FePd2ZnAs (P4/nmm) was studied in r2SCAN, where its unit cell volume equals 152.5 Å³ and its number of atoms in the cell equals 10.
Within PET-OMat-S+D3(BJ) (machine-learned potential), the potassium zinc phosphide KZnP (P6_3/mmc, #194) is found to have a unit cell volume (Z = 2) of 142.5 Å³.
BeHg4S4Te (R3m, #160) was studied in vdW-DF3-opt2, where its unit cell volume (hexagonal axes) equals 763.3 Å³ and its number of formula units Z equals 3.
the titanium iron silicide TiFeSi2 (Fm-3m, #225) was studied in PET-OMat-S (machine-learned potential), where its unit cell volume (16 atoms) equals 205.5 Å³.
Within r2SCAN, Li16FeTi6NbSi8O39(O2) (Pm, #6) is found to have a unit cell volume of 740.2 Å³ and a number of formula units Z of 1.
Zr6IrSn2 intermetallic (P-62m, #189) was studied in r2SCAN, where its unit cell volume equals 198.3 Å³ and its number of formula units Z equals 1.
Pd3Au2Al intermetallic (Cmmm, #65) was studied in PBEsol, where its unit cell volume (Z = 4) equals 364.3 Å³.
the silver cadmium vanadium oxide AgCdVO4 (Fdd2, #43) was studied in r2SCAN, where its unit cell volume equals 763.8 Å³ and its number of formula units Z equals 8.